Simulation summary

When FrCsPb2F6 (Fm-3m) is calculated with PET-MAD-S 1.6+D3(BJ) (machine-learned potential), the bulk modulus K is 46 GPa.
When Ba2NiRuO6 (R-3m) is calculated with r²SCAN+U, the bulk modulus K is 120 GPa.
When Ba2MgSn6 (P-3m1) is calculated with DFT (r2SCAN), the bulk modulus K is 40 GPa.
We ran r²SCAN+rVV10 on NaMgPSO3·9H2O (P21) and found that its bulk modulus K is 35 GPa.
We ran DFT (r2SCAN) on Y3Pt4Al4 (Immm) and found that its bulk modulus K is 127 GPa.
We ran hybrid DFT (HSE06) on Ga5AlAs2Sb4 (P3m1) and found that its bulk modulus K is 58 GPa.
We ran hybrid DFT (HSE06) on Mg3Y2Hf (P4/mmm) and found that its bulk modulus K is 53 GPa.
We ran r²SCAN+rVV10 on La8PdAs3Te4 (R-3m) and found that its bulk modulus K is 62 GPa.
When Ti6Fe7Al16 (Fm-3m) is calculated with DFT (r2SCAN), the bulk modulus K is 122 GPa.
We ran DFT (r2SCAN) on InAs3 (R-3m) and found that its bulk modulus K is 49 GPa.
When Ca6Sn2NF (Fm-3m) is calculated with DFT (r2SCAN), the bulk modulus K is 50 GPa.
We ran DFT (r2SCAN) on TiNb14V (P4/mmm) and found that its bulk modulus K is 166 GPa.
When Y3CuSnS7 (P63) is calculated with DFT (r2SCAN), the bulk modulus K is 64 GPa.
We ran DFT (PBEsol) on K3Na6As2P (Immm) and found that its bulk modulus K is 23 GPa.
We ran DFT (r2SCAN) on Sr3Ru2O7 (I4/mmm) and found that its bulk modulus K is 156 GPa.
When Mg2HgS3 (Fdd2) is calculated with r²SCAN+rVV10, the bulk modulus K is 61 GPa.
When Ni8Li3Cu (P-3m1) is calculated with DFT (PBEsol), the bulk modulus K is 140 GPa.
When TiIrPtNi (Pmmm) is calculated with hybrid DFT (HSE06) (remark: doubtful: the cells may be in different spin or electronic states, so their differences needn't come from the stated change), the bulk modulus K is 268 GPa.
When NaRa2O6Cl (Fm-3m) is calculated with hybrid DFT (HSE06), the bulk modulus K is 88 GPa.
When LaZn2AlGe (P4/nmm) is calculated with DFT (r2SCAN), the bulk modulus K is 82 GPa.
We ran DFT-LDA on ScZrRuIr (F-43m) and found that its bulk modulus K is 203 GPa.
When CaAuGa (Pnma) is calculated with DFT (r2SCAN), the bulk modulus K is 72 GPa.
We ran EAM (force field) on NiAg3 (Pmmm) (remark: doubtful: it relaxed to a cell whose proportions differ from the given one's by over 8%) and found that its bulk modulus K is 116 GPa.
When Sr4CaHg (P4/mmm) is calculated with DFT (r2SCAN), the bulk modulus K is 17 GPa.